First-principles data

[r²SCAN] K2B4BiPO12 [P-1]: cell volume V = 237.8 Å³, number of atoms in the cell = 20
[r²SCAN] boron carbide [Cm, No. 8]: cell volume V (Z = 6) = 216.6 Å³
[PBE+D3(BJ)+SOC] cubic barium stannate [Pm-3m, No. 221]: cell volume V = 73.15 Å³, number of formula units Z = 1, volume per atom = 14.63 Å³
[r²SCAN] Ir2BaGeB [I4mm, No. 107]: cell volume V (10 atoms) = 195.5 Å³, volume per atom = 19.55 Å³
[r²SCAN] TaNb2ReOs2 [P-3m1]: cell volume V (6 atoms) = 96.24 Å³
[DFT-LDA] Ga2CuZr [P4/nmm, No. 129]: cell volume V (8 atoms) = 126.3 Å³, volume per atom = 15.79 Å³
[GGA-PBEsol] WLi6O6 [R-3, No. 148]: cell volume V (hexagonal axes, Z = 3) = 364.6 Å³
[GGA-PBEsol] Sc4AgNi2Zn [R-3m]: cell volume V (hexagonal axes) = 406.7 Å³, number of formula units Z = 3
[r²SCAN] Co2ScLaGeSi [Imm2, No. 44]: cell volume V (Z = 4) = 442.2 Å³
[r2SCAN+rVV10] KCaSiO4H [P21, No. 4]: cell volume V = 200.2 Å³, number of formula units Z = 2
[vdW-DF-cx] SnZnAu2S4 [I-4, No. 82]: cell volume V (Z = 2) = 362.3 Å³
[MS-PBEl] V3B4 [Immm]: cell volume V = 119.0 Å³, number of formula units Z = 2